{"compound": "Sr2PdGa3", "space_group": "P-6m2, #187", "method": "PBEsol", "cell volume V [Å³]": 146.5, "number of formula units Z": 1, "volume per atom [Å³]": 24.42}
{"compound": "MgCo6Ge6", "space_group": "P6/mmm, #191", "method": "PBEsol", "cell volume V [Å³]": 164.6, "number of formula units Z": 1}
{"compound": "CaZn(SeCN)4", "space_group": "P-1, #2", "method": "r2SCAN", "cell volume V (Z = 1) [Å³]": 300.7, "volume per atom [Å³]": 21.48}
{"compound": "Na4ZrTe4", "space_group": "Pnma, #62", "method": "r2SCAN+rVV10", "cell volume V (Z = 4) [Å³]": 1173}
{"compound": "ZrTi2GeO8", "space_group": "Pmmm, #47", "method": "PBEsol", "cell volume V (12 atoms) [Å³]": 129.4}
{"compound": "B33 CuZr", "method": "revPBE", "cell volume V [Å³]": 143.3, "number of formula units Z": 4}
{"compound": "CsRbPtCl4Br2", "space_group": "I-4m2", "method": "HSE06", "cell volume V [Å³]": 580.8, "number of atoms in the cell": 18}
{"compound": "Po3O4Te2", "space_group": "R-3m", "method": "r2SCAN+rVV10", "cell volume V (hexagonal axes, 27 atoms) [Å³]": 547.0, "volume per atom [Å³]": 20.26}
{"compound": "TaMo2Te6", "space_group": "P-6m2, #187", "method": "vdW-DF3-opt1", "cell volume V [Å³]": 239.9, "number of atoms in the cell": 9}
{"compound": "SnO2 (tin dioxide)", "space_group": "P3221, #154", "method": "MS2", "cell volume V (Z = 3) [Å³]": 149.2}
{"compound": "cubic gallium phosphide", "method": "PBEsol", "cell volume V [Å³]": 160.6, "number of atoms in the cell": 8}
{"compound": "ZnSnSe2", "space_group": "Pnma", "method": "r2SCAN+rVV10", "cell volume V (Z = 4) [Å³]": 402.7, "volume per atom [Å³]": 25.17}
{"compound": "Mg4CdS5", "space_group": "P3m1, #156", "method": "HSEsol", "cell volume V [Å³]": 186.1, "number of atoms in the cell": 10}
{"compound": "V5Cr5P6", "space_group": "Amm2, #38", "method": "r2SCAN", "cell volume V (Z = 2) [Å³]": 384.3}
{"compound": "Sr2CaGeO", "space_group": "P4/mmm, #123", "method": "r2SCAN", "cell volume V (5 atoms) [Å³]": 120.5}
{"compound": "VW2Ge6", "space_group": "C2/m, #12", "method": "PBEsol", "cell volume V [Å³]": 264.5, "number of formula units Z": 2, "volume per atom [Å³]": 14.70}
{"compound": "K2Fe4O7", "space_group": "P-31m, #162", "method": "PBE+U", "cell volume V (13 atoms) [Å³]": 167.0}
{"compound": "PtCuAl4", "space_group": "I422, #97", "method": "LDA", "cell volume V [Å³]": 179.6, "number of formula units Z": 2}
{"compound": "Na2Ta2Se3S", "space_group": "P3m1", "method": "PBEsol", "cell volume V [Å³]": 153.5, "number of formula units Z": 1}
{"compound": "HgSnSe", "space_group": "Cmme", "method": "r2SCAN", "cell volume V (12 atoms) [Å³]": 332.8, "volume per atom [Å³]": 27.74}
{"compound": "chalcopyrite magnesium germanium phosphide", "method": "PBE", "cell volume V (Z = 4) [Å³]": 360.8}
{"compound": "KLaNb2O7", "space_group": "Amm2, #38", "method": "r2SCAN", "cell volume V [Å³]": 334.2, "number of atoms in the cell": 22}
{"compound": "Ir6GeP2", "space_group": "P-3m1", "method": "r2SCAN", "cell volume V (9 atoms) [Å³]": 132.6}
{"compound": "LaCo2Ni", "space_group": "R3m, #160", "method": "r2SCAN", "cell volume V (hexagonal axes, Z = 3) [Å³]": 211.6}